With hybrid DFT (HSE06), we obtain for the H$_{i}$-F$_{O}$ associate in monoclinic hafnium dioxide [P2$_1$/c] a binding energy E$_b$ for Fermi level at the host's own trapped hole's level (> 0 is attractive) of -0.14 eV, a binding energy E$_b$ for Fermi energy at mid-gap (> 0 is attractive) of -0.14 eV, a binding energy E$_b$ for Fermi energy at the conduction band edge (> 0 is attractive) of 0.56 eV and a binding energy E$_b$ for neutral defects (> 0 is attractive) of 3.29 eV.

With DFT (r2SCAN), we obtain for Na4Au2BiP [Amm2] an energy separation between the two highest valence bands of 0.06 eV.

With r2SCAN+rVV10, we obtain for Vac$_{H}^{×}$ in monoclinic tetrafluorophosphorane [P2$_1$/c] (H-rich) a formation energy of the unrelaxed defect of 1.77 eV and a change in total magnetization of 1 Bohr magnetons.

Calculations on Y2Ga2Al [Immm] with DFT (r2SCAN) yield an Y-4d N(E$_F$) per eV per Y atom of 0.91, a Ga-4s N(E$_F$) per eV per Ga atom of 0.033, a Ga-4p N(E$_F$) per eV per Ga atom of 0.40 and an Al-3p N(E$_F$) per eV per Al atom of 0.18.

With HSE06 with spin–orbit coupling, we obtain for mobile holes (h⁺) in rhombohedral calcium hafnium oxide [R-3c] a S at carrier concentration 1e+18 cm⁻³ and T = 300 K of 482 μV/K, a S at carrier concentration 1e+19 cm⁻³ and T = 300 K of 289 μV/K, a S at carrier concentration 1e+20 cm⁻³ and T = 300 K of 137 μV/K and a S at carrier concentration 1e+21 cm⁻³ and T = 300 K of 120 μV/K.

Calculations on Vac$_{Sb}$ in stibnite antimony(III) sulfide [Pnma] (site 4c at 0.03 0.25 0.17) with hybrid DFT (HSE06) yield an E(3+/+) - E$_{VBM}$ of 0.26 eV, an E$_{CBM}$ - E(3+/+) of 1.58 eV, an E(+/3-) - E$_{VBM}$ of 0.89 eV and an E$_{CBM}$ - E(+/3-) of 0.94 eV.

Calculations on triclinic Al$_2$SnSi$_3$O$_{11}$ [P1] with r2SCAN+D3(BJ) yield a Sn–neighbour distance averaged over the 4 closest atoms of 1.933 angstrom.

With r2SCAN+rVV10 with HSE06 band edges, we obtain for As vacancy in Sb2AsS2 [C2/m] (in the growth that favours it most) a charge-state +1 formation energy (E$_F$ at the VB maximum) of 0.99 eV and a charge-state -1 formation energy (E$_F$ at the VB maximum) of 2.03 eV.

Calculations on Sn$_{In}$ in CuAu-I ordered In$_{0.5}$Ga$_{0.5}$As (an ordered alloy) with hybrid DFT (HSE06) (remark: shallow levels aren't counted) yield a most favorable charge state for all E$_F$ from VBM to CBM of 1 e.

With r2SCAN+rVV10, we obtain for trigonal lanthanum phosphide La$_3$P$_2$ [P-3m1] a real part of the dielectric function at 633 nm of 3.9 and an imaginary part of the relative permittivity at 633 nm of 3.6.

Calculations on orthorhombic potassium rhenium nitride K$_2$ReN$_3$ [Cmcm] with r2SCAN shifted to the HSE06 gap yield a refractive index along the a axis at 589 nm of 2.27, a b-axis refractive index at 589 nm of 2.41 and a c-axis refractive index at 589 nm of 2.90.

With PET-OMAD-S (machine-learned potential), we obtain for Al4Ga4SeSTe10 [P1] a bulk modulus K of 27 GPa.